| Crystal | Space group | Functional | Result |
|---|---|---|---|
| Rb2YBiTe4 | P2/m | vdW-DF-C09 | conventional cell volume 297.0 Å³; number of atoms in the cell 8 |
| Ir2Ga5 | C2/c | r2SCAN | conventional cell volume 453.7 Å³; number of formula units Z 4; volume per atom 16.20 Å³ |